Computed values

Pt5AlGe in P4/mmm by hybrid DFT (HSE06) -> volume of the conventional unit cell 108.0 Å³, number of formula units Z 1